Calculated properties

Ca2AuN [R3m] by DFT-PBEsol -> unit cell volume (hexagonal axes, Z = 3) 233.7 Å³
NaLiTa2S4 [P-3m1, #164] by PET-OMAD-S (machine-learned potential) -> unit cell volume 130.6 Å³, number of formula units Z 1
Ta5ZnB4 [P4/m, #83] by DFT-PBE -> unit cell volume 123.0 Å³, number of formula units Z 1
Cu4SnSb [P4mm, #99] by hybrid DFT (HSE06) -> unit cell volume (Z = 1) 97.49 Å³
Mo4C15O4N3Cl8 [Amm2, #38] by r²SCAN+rVV10 -> unit cell volume (68 atoms) 950.0 Å³, volume per atom 13.97 Å³
η2-CuAl [C2/m] by r²SCAN+rVV10 -> unit cell volume (20 atoms) 271.8 Å³
Cr3Si [Pm-3n, #223] by DFT (LDA) -> unit cell volume (Z = 2) 87.00 Å³
elpasolite Cs2LiLaCl6 [Fm-3m] by DFT-PBE -> unit cell volume 1274 Å³, number of formula units Z 4
YHfIr2 [P4/mmm, #123] by PET-OMAD-S (machine-learned potential) -> unit cell volume (4 atoms) 72.98 Å³
Zr3Se4 [Cmmm] by DFT (r2SCAN) -> unit cell volume 313.9 Å³, number of formula units Z 2
LiB5S2 [I422] by DFT-PBE -> unit cell volume (32 atoms) 374.1 Å³, volume per atom 11.69 Å³
InAl5As6 [C222, #21] by DFT (r2SCAN) -> unit cell volume (24 atoms) 568.9 Å³, volume per atom 23.70 Å³
TmCu4Ge2 [P4_2/mnm, #136] by DFT (r2SCAN) -> unit cell volume 207.1 Å³, number of atoms in the cell 14, volume per atom 14.79 Å³
Mg2GeO4 [I-42m] by DFT (r2SCAN) -> unit cell volume 186.5 Å³, number of formula units Z 2
CaMg2CdSe4 [Fmmm] by DFT (r2SCAN) -> unit cell volume (32 atoms) 729.1 Å³
InAl2AsBi2 [Cm] by PET-MAD-S 1.6 (machine-learned potential) -> unit cell volume 367.2 Å³, number of formula units Z 2